Task: estimate the r2SCAN with HSE06 band edges result for the point defect O_{i} in delta-BiB3O6.
Answer: (0/2+) CTL above the VBM 1.52 eV, (0/2+) CTL below the CBM 3.85 eV, (1−/0) CTL above the VBM 3.32 eV, (1−/0) CTL below the CBM 2.05 eV, (2−/1−) CTL above the VBM 3.66 eV and (2−/1−) CTL below the CBM 1.71 eV